DFT results

- tetragonal SnAlFe₆ in No. 123: r²SCAN total spin moment 15.2 μB per formula unit